Calculated properties

compound & symmetry & functional & result \\
\hline
Hf$_{6}$CN & #149 & DFT (r2SCAN) & cell volume (8 atoms) 141.3 Å³; volume per atom 17.66 Å³ \\
Ni$_{2}$FeOF$_{5}$ & #31 & r²SCAN+U & cell volume 199.6 Å³; number of atoms in the cell 18 \\
columbite TiO$_{2}$ & - & GFN1-xTB (tight binding) & cell volume (12 atoms) 110.0 Å³; volume per atom 9.168 Å³ \\
CdZn$_{3}$SeTe$_{3}$ & #38 & r²SCAN+SOC & cell volume 458.0 Å³; number of formula units Z 2 \\